Computed values

We ran r2SCAN+rVV10 on an Ir(111)/BaF₂(111) stack (remark: this method failed a lab check: a work of adhesion's change between two substrates) and found that its ideal work of separation (W_sep) is 0.55 J/m^2, its work of adhesion (capped at twice the metal surface energy) is 0.55 J/m^2 and its contact angle is 144 deg.
When Im-3m Nb(110) on Pnma ScAlO3(100) is calculated with r2SCAN+rVV10 (remark: this method failed a lab check: work of separation), the separation work is 2.18 J/m^2.
When P-1 HfZrO4(001) [baddeleyite (001)] on R-3c Cr2O3(01-12) is calculated with r2SCAN+rVV10, the separation work is 2.74 J/m^2, the shortest nearest-neighbor distance across the interface is 1.91 Å and the interface dipole is -0.15 eV.
We ran r2SCAN+rVV10 on I41md NbAs(101) on Cccm SrGa2Te4(110), fit 2 (remark: this method failed a lab check: work of separation) and found that its separation work is 1.59 J/m^2.
When ZrSi₂(021) on a ThS₂(001) substrate is calculated with r2SCAN+rVV10 (remark: this method failed a lab check: work of separation), the separation work is 1.08 J/m^2.
We ran r2SCAN+rVV10 on F-43m AgI(110) on Pa-3 MgSe2(100), fit 3 and found that its separation work is 0.369 J/m^2, its shortest nearest-neighbor distance across the interface is 2.58 Å and its interface dipole is 0.372 eV.
We ran r2SCAN+rVV10 on MoP(0001) on a PdS₂(001) substrate (remark: this method failed a lab check: work of separation) and found that its separation work is 3.93 J/m^2.
When Nb₃Sn(100) on a LaMg(100) substrate is calculated with r2SCAN+rVV10, the separation work is 2.47 J/m^2, the shortest nearest-neighbor distance across the interface is 2.64 Å and the Φ(film) − Φ(substrate) is 1.17 eV.
When PtAs₂(100) on a Ba₂PdF₆(100) substrate is calculated with r2SCAN+rVV10, the separation work is 0.775 J/m^2, the shortest nearest-neighbor distance across the interface is 2.25 Å and the interface dipole is 0.440 eV.
When Y₂BiO₂(101) on a GdTaO₄(001) substrate is calculated with r2SCAN+rVV10 (remark: this method failed a lab check: work of separation), the separation work is 1.34 J/m^2.
When In(110) on a cubic ZnS(100) substrate is calculated with r2SCAN+rVV10 (remark: this method failed a lab check: work of separation), the separation work is 0.915 J/m^2.
When Ag₂SeO₄(001) on a WSe₂(0001) substrate is calculated with r2SCAN+rVV10, the separation work is 0.371 J/m^2, the shortest nearest-neighbor distance across the interface is 3.11 Å and the interface dipole is 0.681 eV.